DFT results

BaSrAuGe₃ [Fmmm] was studied in r2SCAN, where its worst-axis ρ_0λ equals 150 ×10⁻¹⁶ Ω m².

Within BEEF-vdW, CaCo₂SiSn [I4mm] is found to have a computed E_gap of 0.0 eV.

Within r2SCAN, KYS2 [P-3m1] is found to have an optical transition energy (median) of 6.643 eV.

CdGaPS [R3m] was studied in r2SCAN, where its single-axis rms displacement u_rms (Cd, 298 K) equals 0.118 Å, its single-axis rms displacement u_rms (Ga, 298 K) equals 0.092 Å, its single-axis rms displacement u_rms (P, 298 K) equals 0.088 Å and its single-axis rms displacement u_rms (S, 298 K) equals 0.103 Å.

Within r2SCAN+rVV10 shifted to the HSE06 gap, Rb₂AgInAs₂ [Ibam] is found to have a computed absorption onset relative to the band gap of 0.10 eV, a lowest photon energy with direct absorption coefficient α_dir ≥ 10 μm⁻¹ of 2.00 eV, a linear absorption coefficient (direct transitions, 589 nm) of 15 per μm and an ideal PCE at 0.5 μm absorber thickness (direct transitions only) of 25.4 %.

Within HSE06, La₂HfN₂Se₂ [I4/mmm] is found to have a computed lowest direct bandgap of 1.75 eV, a computed energy gap including spin-orbit interaction of 1.59 eV and a computed SOC-corrected minimum direct gap of 1.59 eV.

Within r2SCAN+rVV10, TiP₂Se₆ [R3] (calculated at 600 K) is found to have a cutoff frequency for 50% of the phonon heat transport in 100 nm grains of 41 cm-1 and a cutoff frequency for 90% of the phonon heat transport in 100 nm grains of 103 cm-1.

Within r2SCAN+rVV10, Rb₂KTlCl₄ [P2/m] is found to have a conduction-band density-of-states effective mass of 0.73 m0, a N_c at 300 K of 1.6e+19 per cm³, an energy of the next conduction band above the lowest one of 0.77 eV, a hole effective mass of 3.9 m0, a DOS effective mass m*_DOS (holes) of 5.9 m0 and a valence band effective density of states N_v at 300 K of 3.6e+20 per cm³.

Within r2SCAN+U+rVV10, NaCu₂RuCl₈ [P1̄] is found to have a d_NN(Cu–Cl) of 2.24 Å, a d_NN(Ru–Cl) of 2.29 Å and a d_NN(Na–Cl) of 2.74 Å.

Within r2SCAN+rVV10, Ba3SrZn2 [P4mm] is found to have a K_0 of 16 GPa.

Within r2SCAN+U+rVV10, Cs₂KCr₂Cl₇ [I4/mmm] is found to have a magnetic moment on the chromium atom of 3.54 Bohr magnetons.

Within r2SCAN, HfTiVN₃ [P3m1] (ε_biax = +0.8% in the (0001) plane) is found to have a minimum optical phonon frequency ω_min at the Γ point (imaginary modes negative) of 132.8 cm-1.

Within HSE06, the (111) surface of In2Ti2O7 [C2/m] (ending in O over O and In, from the bulk band edges) is found to have a surface electron affinity (EA) of 3.0 eV.

CrGeS₃ [R3̄] was studied in r2SCAN+rVV10, where its E_exf per unit area equals 20.4 meV/Å^2, its E_exfol/atom equals 63 meV atom⁻¹, its single-layer ionization energy (IE) equals 6.35 eV, its electron affinity of an isolated layer equals 4.47 eV and its overall nucleus-to-nucleus thickness of the 2D sheet equals 3.11 Å.

NaZnAlS₃ [Cc] was studied in TASK, where its computed difference between the minimum direct gap and the fundamental gap with the TASK functional equals 0.00 eV.

Within r2SCAN, YCu₃Al₂O₆ [C2/m] is found to have a K_0 of 161 GPa.

HgCu₄ [I4/m] was studied in SG4, where its D(E) averaged from about 0.2 eV below to about 0.2 eV above E_F equals 0.286 states/eV per atom.

a-P–Se (8 at.% P and 92 at.% Se) was studied in r2SCAN+rVV10 (remark: a learned potential made the glass), where its density d equals 4.05 g/cc.

Within B3LYP, RbCl2F [P4/mmm] (+0.5% uniaxial strain along [100]) is found to have a minimum optical phonon frequency ω_min at the Γ point (imaginary modes negative) of 57.18 cm-1.

InSb/Hg₀.₁₂₅Cd₀.₂₅Mg₀.₆₂₅Te, pseudomorphic on InSb(110) was studied in HSE06+SOC, where its ΔE_v (first layer relative to the second layer) equals 1.090 eV, its computed band gap of the first layer equals 0.077 eV and its computed band gap of the second layer equals 1.977 eV.

Within r2SCAN, Sb₄AlP₄As [I4̄m2] (fixed In₄AlP₄As cell) (remark: without LO-TO splitting) is found to have a highest phonon wavenumber at q = 0 (without LO–TO splitting) of 490 cm-1.

Ca2Ni2Ga [Immm] was studied in r2SCAN, where its avg. Bader charge (Ca) equals 1.29 e, its avg. Bader charge (Ni) equals -1.00 e and its avg. Bader charge (Ga) equals -0.58 e.

Within vdW-DF3-opt1, Sc₉Al₃SO₂ [P3̄m1] is found to have a computed E_gap of 0.0 eV.

Within r2SCAN+U, SrMn3(PO4)3 [Imma] (at 300 K) is found to have a frequency at 50% cumulative lattice thermal conductivity of 59 cm-1 and a frequency at 90% cumulative lattice thermal conductivity of 219 cm-1.

SrMnO₂(SO₄) [P2₁] was studied in r2SCAN+U, where its volume per atom equals 13 A^3/atom.

Within r2SCAN, Au₂PdSn [I4̄m2] is found to have a lightness (L*) of 81, a CIELAB red-green coordinate a* of 0.00, a b* (CIELAB color) of 7 and a CIELAB chroma C* of 7.

Within r2SCAN, LaRh [P6₃/mmc] is found to have a V_zz at the La nucleus of 7.67 ×10²¹ V/m², a (V_xx − V_yy)/V_zz at the La site of 0.00, an abs(C_Q) for La of 38.2 MHz, a highest NQR transition frequency for La of 8.19 MHz, a V_zz at the Rh nucleus of -15.4 ×10²¹ V/m² and a (V_xx − V_yy)/V_zz at the Rh site of 0.00.

Within r2SCAN+rVV10, Ba₂LaAg₅S₆ [C2/m] is found to have a ρ_calc of 5.78 g/cc, an energy relative to the most stable decomposition products of -18 meV atom⁻¹ and a cohesive energy (E_coh) of 4.34 eV atom⁻¹.

SrHgS₂ [R3̄m] was studied in DD-RSH-CAM with spin-orbit coupling, where its computed minimum direct energy gap less the fundamental gap with the dielectric-dependent range-separated hybrid DD-RSH-CAM equals 0.64 eV.

Within r2SCAN, Ti2Mn2RuIrSi2 [P-4m2] is found to have a magnetisation μ_0M of 0.11 T and a spin polarization at E_F of -86 %.

Sr₂SnTe₄ [Ama2] was studied in r2SCAN+rVV10, where its DOS-weighted average of E − E_VBM over occupied Te 5p states equals -1.59 eV.

Within r2SCAN+SOC, HfV₅C₃N₃ [P3m1] is found to have a volume per atom of 9 A^3/atom.